Calculated properties

[r2SCAN+rVV10] AlCrRh4Ga2 in P4/mmm, #123: unit cell volume = 107.0 Å³, number of atoms in the cell = 8
[DFT-r2SCAN] KHg2In in Fm-3m, #225: unit cell volume = 450.4 Å³, number of atoms in the cell = 16, volume per atom = 28.15 Å³
[DFT-r2SCAN] La2MgZrO6 in P21/m, #11: unit cell volume (20 atoms) = 267.6 Å³, volume per atom = 13.38 Å³
[DFT-r2SCAN] Mn4Ir3Al4 in P4/mmm, #123: unit cell volume (11 atoms) = 160.4 Å³
[DFT-PBEsol] Ba2Ta5Nb3O12 in Fmmm: unit cell volume = 1130 Å³, number of atoms in the cell = 88
[B1WC] Sr6SnO8 in Fm-3m, #225: unit cell volume = 1019 Å³, number of atoms in the cell = 60
[PET-OMat-S (machine-learned potential)] Y3TlZnAs3P in R3m, #160: unit cell volume (hexagonal axes, Z = 3) = 872.3 Å³, volume per atom = 32.31 Å³
[rMS-RPBEl] Ir4In3Sn3 in P2/m, #10: unit cell volume = 194.4 Å³, number of atoms in the cell = 10
[DFT-r2SCAN] V4Rh16Zn19Ge in Pm, #6: unit cell volume (40 atoms) = 536.4 Å³
[GFN1-xTB (tight binding)] SnSi4C5 in P3m1, #156: unit cell volume = 116.5 Å³, number of formula units Z = 1
[r2SCAN+rVV10] RaBe(AsO4)F in Cc, #9: unit cell volume = 438.1 Å³, number of atoms in the cell = 32
[DFT-HSE06] Hf2MoAu in Fm-3m, #225: unit cell volume (16 atoms) = 297.8 Å³